Simulation summary

r2SCAN with HSE06 band edges gives a substitutional C impurity at the N site in Hf2ON2 (space group No. 139) a 0–0 transition energy for electron capture starting from charge state 0 of 1.96 eV, a relaxation energy E_rel (electron capture, initial charge 0) of 0.51 eV, an avg. phonon energy (e⁻ capture at q = 0) of 61 meV, a Huang–Rhys factor S (lower bound, electron capture, q = 0) of 8.4 and a peak emission energy E_em for electron capture at charge 0 (if radiative) of 1.45 eV.

r2SCAN meta-GGA gives Cu3(P2O7)2 (space group No. 2) a convex hull distance ΔE_hull of 51 meV/atom, an E_coh per atom of 4.84 eV/atom and a crystal density of 3.93 g cm⁻³.

r2SCAN meta-GGA gives CaLaCoNbO6 (space group No. 7) a shear elastic modulus of 65 GPa and an E-modulus of 171 GPa.

r2SCAN + SOC gives ZrAl3-type Pd3In (space group I4/mmm) (remark: The undoped crystal's own electrons and holes change the coefficient by 10 μV/K or more up to 10²¹ per cm³ at 300 K, up to 10²¹ at 600 K and up to 10²¹ at 900 K, and the second set's often at heavier doping and lower temperature too. Those values, of which some even have their sign reversed, hang on the overlap, and on giving electrons and holes the same relaxation time) an undoped conductivity σ divided by scattering time τ at 300 K of 200 ×10¹⁸ per Ω m s, an undoped conductivity σ divided by scattering time τ at 600 K of 200 ×10¹⁸ per Ω m s and an undoped conductivity σ divided by scattering time τ at 900 K of 200 ×10¹⁸ per Ω m s.